We ran r2SCAN meta-GGA on YRu4Ge6 (I-42m, #121) and found that its energy above hull is 62 meV/atom, its cohesive energy is 5.21 eV/atom, its states at Fermi level is 0.61 per eV per atom, its unenhanced Sommerfeld coefficient is 15.7 mJ/(mol K²) and its density is 8.08 g/cm³.